First-principles data

amorphous 61HfO2-39TiO2 (mol%)
functional: r²SCAN+rVV10
remark: a learned potential made the glass
Cahill-Pohl minimum thermal conductivity at 300 K: 1.0 W m-1 K-1
high-T Cahill-Watson-Pohl minimum thermal conductivity: 1.1 W m-1 K-1
longitudinal sound speed c_L: 5.23 km s⁻¹
transverse elastic wave velocity: 2.73 km s⁻¹

amorphous Zr58Al37Ti5 oxide
functional: r²SCAN+rVV10
remark: a learned potential made the glass
Cahill-Pohl minimum thermal conductivity at 300 K: 1.2 W m-1 K-1
high-T Cahill-Watson-Pohl minimum thermal conductivity: 1.4 W m-1 K-1
longitudinal sound speed c_L: 6.36 km s⁻¹
transverse elastic wave velocity: 3.36 km s⁻¹

a-Hf0.6Y0.3Al0.1O0.72N0.72
functional: r²SCAN+rVV10
remark: a learned potential made the glass
Cahill-Pohl minimum thermal conductivity at 300 K: 0.91 W m-1 K-1
high-T Cahill-Watson-Pohl minimum thermal conductivity: 1.0 W m-1 K-1
longitudinal sound speed c_L: 5.03 km s⁻¹
transverse elastic wave velocity: 2.65 km s⁻¹

amorphous Si25Sb10As7Se58
functional: r²SCAN+rVV10
remark: a learned potential made the glass; its conductivities tend to be high
Cahill-Pohl minimum thermal conductivity at 300 K: 0.26 W m-1 K-1
high-T Cahill-Watson-Pohl minimum thermal conductivity: 0.27 W m-1 K-1
longitudinal sound speed c_L: 2.25 km s⁻¹
transverse elastic wave velocity: 1.22 km s⁻¹

amorphous 60In2O3-40Al2O3 (mol%)
functional: r²SCAN+rVV10
remark: a learned potential made the glass
Cahill-Pohl minimum thermal conductivity at 300 K: 1.0 W m-1 K-1
high-T Cahill-Watson-Pohl minimum thermal conductivity: 1.2 W m-1 K-1
longitudinal sound speed c_L: 5.46 km s⁻¹
transverse elastic wave velocity: 2.84 km s⁻¹

amorphous 85TiO2-15HfO2 (mol%)
functional: r²SCAN+rVV10
remark: a learned potential made the glass
Cahill-Pohl minimum thermal conductivity at 300 K: 1.1 W m-1 K-1
high-T Cahill-Watson-Pohl minimum thermal conductivity: 1.3 W m-1 K-1
longitudinal sound speed c_L: 5.99 km s⁻¹
transverse elastic wave velocity: 3.13 km s⁻¹

amorphous Ta54Lu35Al11 oxide
functional: r²SCAN+rVV10
remark: a learned potential made the glass
Cahill-Pohl minimum thermal conductivity at 300 K: 0.84 W m-1 K-1
high-T Cahill-Watson-Pohl minimum thermal conductivity: 0.91 W m-1 K-1
longitudinal sound speed c_L: 4.38 km s⁻¹
transverse elastic wave velocity: 2.34 km s⁻¹

amorphous 70.1SnO2-29.9In2O3 (mol%)
functional: r²SCAN+rVV10
remark: a learned potential made the glass
Cahill-Pohl minimum thermal conductivity at 300 K: 0.92 W m-1 K-1
high-T Cahill-Watson-Pohl minimum thermal conductivity: 1.0 W m-1 K-1
longitudinal sound speed c_L: 5.09 km s⁻¹
transverse elastic wave velocity: 2.58 km s⁻¹

a-Si0.72Ca0.17Y0.11O0.562N0.809
functional: r²SCAN+rVV10
remark: a learned potential made the glass
Cahill-Pohl minimum thermal conductivity at 300 K: 1.3 W m-1 K-1
high-T Cahill-Watson-Pohl minimum thermal conductivity: 1.6 W m-1 K-1
longitudinal sound speed c_L: 7.38 km s⁻¹
transverse elastic wave velocity: 4.16 km s⁻¹

a-Si59C7H34 (density 2.000 g/cm³)
functional: r²SCAN+rVV10
remark: a learned potential made the glass; the alloy has partly unmixed
Cahill-Pohl minimum thermal conductivity at 300 K: 1.1 W m-1 K-1
high-T Cahill-Watson-Pohl minimum thermal conductivity: 1.4 W m-1 K-1
longitudinal sound speed c_L: 6.81 km s⁻¹
transverse elastic wave velocity: 3.89 km s⁻¹

amorphous 30.2Ta2O5-56.1HfO2-13.7Al2O3 (mol%)
functional: r²SCAN+rVV10
remark: a learned potential made the glass
Cahill-Pohl minimum thermal conductivity at 300 K: 0.87 W m-1 K-1
high-T Cahill-Watson-Pohl minimum thermal conductivity: 0.95 W m-1 K-1
longitudinal sound speed c_L: 4.54 km s⁻¹
transverse elastic wave velocity: 2.41 km s⁻¹

amorphous 33.3Ta2O5-46.7TiO2-20PbO (mol%)
functional: r²SCAN+rVV10
remark: a learned potential made the glass
Cahill-Pohl minimum thermal conductivity at 300 K: 0.75 W m-1 K-1
high-T Cahill-Watson-Pohl minimum thermal conductivity: 0.81 W m-1 K-1
longitudinal sound speed c_L: 4.05 km s⁻¹
transverse elastic wave velocity: 2.12 km s⁻¹

a-Ge40Te60
functional: r²SCAN+rVV10
remark: a learned potential made the glass; its conductivities tend to be high
Cahill-Pohl minimum thermal conductivity at 300 K: 0.28 W m-1 K-1
high-T Cahill-Watson-Pohl minimum thermal conductivity: 0.28 W m-1 K-1
longitudinal sound speed c_L: 2.41 km s⁻¹
transverse elastic wave velocity: 1.33 km s⁻¹

amorphous 88HfO2-12ZrO2 (mol%)
functional: r²SCAN+rVV10
remark: a learned potential made the glass
Cahill-Pohl minimum thermal conductivity at 300 K: 0.93 W m-1 K-1
high-T Cahill-Watson-Pohl minimum thermal conductivity: 1.0 W m-1 K-1
longitudinal sound speed c_L: 4.85 km s⁻¹
transverse elastic wave velocity: 2.51 km s⁻¹

a-As28Ga12Ge11Se49
functional: r²SCAN+rVV10
remark: a learned potential made the glass; its conductivities tend to be high
Cahill-Pohl minimum thermal conductivity at 300 K: 0.34 W m-1 K-1
high-T Cahill-Watson-Pohl minimum thermal conductivity: 0.35 W m-1 K-1
longitudinal sound speed c_L: 2.71 km s⁻¹
transverse elastic wave velocity: 1.50 km s⁻¹

amorphous 73SiO2-17BaO-10GeO2 (mol%)
functional: r²SCAN+rVV10
remark: a learned potential made the glass
Cahill-Pohl minimum thermal conductivity at 300 K: 0.81 W m-1 K-1
high-T Cahill-Watson-Pohl minimum thermal conductivity: 0.88 W m-1 K-1
longitudinal sound speed c_L: 4.47 km s⁻¹
transverse elastic wave velocity: 2.65 km s⁻¹